Simulation summary

monoclinic BaCaCuS3 [C2/m]; DFT (r2SCAN); electric field gradient Vzz at Ba 3.48 ×10²¹ V/m²; asymmetry parameter of the electric field gradient at Ba 0.28; magnitude of the Ba quadrupole coupling constant 19.9 MHz; highest ν_NQR(Ba) 10.1 MHz; electric field gradient Vzz at Cu 6.50 ×10²¹ V/m²; asymmetry parameter of the electric field gradient at Cu 0.85
tetragonal TiRh4Zn2Sn [P4/mmm]; DFT (r2SCAN); electric field gradient Vzz at Ti 0.27 ×10²¹ V/m²; asymmetry parameter of the electric field gradient at Ti 0.00; magnitude of the Ti quadrupole coupling constant 1.63 MHz; highest ν_NQR(Ti) 0.348 MHz; electric field gradient Vzz at Rh -2.68 ×10²¹ V/m²; asymmetry parameter of the electric field gradient at Rh 0.80